Simulation summary

| Formula | Symmetry | Case | Functional | Remark | Result |
|---|---|---|---|---|---|
| ZnGa2O4 | Imma | substitutional nitrogen impurity at the oxygen site (NO), 8i position, fractional coordinates 0.24, 0.25, 1.0 | r²SCAN with HSE06 band edges | - | unpaired electrons (charge 0) 1; unpaired electrons (charge -1) 0.00 |
| SrCaP2 | P-62m | As on P's site, site 2e at 0 0 0.19 | r²SCAN+rVV10 with HSE06 band edges | - | unpaired electrons (charge 0) 0.00; unpaired electrons (charge -1) 1 |
| Na2HgO2 | I4/mmm | F on O's site | r²SCAN with HSE06 band edges | - | unpaired electrons (charge +1) 0.00; unpaired electrons (charge 0) 1; unpaired electrons (charge -1) 0.00 |
| Bi4(P2Se6)3 | P-1 | substitutional nitrogen impurity at the selenium site (NSe), 2i position, fractional coordinates 0.3, 0.19, 0.24 | r²SCAN+rVV10 with HSE06 band edges | further charges may be stable | unpaired electrons (charge 0) 1; unpaired electrons (charge -1) 0.00 |
| maricite-type AgMgVO4 | - | substitutional strontium impurity at the silver site (Sr_Ag) | r²SCAN with HSE06 band edges | further charges may be stable | unpaired electrons (charge +1) 0.00; unpaired electrons (charge 0) 1 |
| BaNbSbO6 | P-31c | W on Sb's site | r²SCAN with HSE06 band edges | further charges may be stable | unpaired electrons (charge +1) 0.00; unpaired electrons (charge 0) 1 |
| ZrGe2O6 | C2/c | substitutional aluminum impurity at the zirconium site (AlZr) | r²SCAN with HSE06 band edges | - | unpaired electrons (charge +1) 0.00; unpaired electrons (charge 0) 1; unpaired electrons (charge -1) 0.00 |
| BaAgSeF | P4/nmm | substitutional lanthanum impurity at the barium site (LaBa) | r²SCAN with HSE06 band edges | further charges may be stable | unpaired electrons (charge +1) 0.00; unpaired electrons (charge 0) 1 |